1. C2Ca-II (C2/c): PBEsol+D3 (remark: doubtful: it includes the strain energy of another functional's geometry) ΔHf 0.1 eV per atom [experiment: C2Ca (C11, I4/mmm): formation enthalpy = -59.8 kJ/mol (298 K)]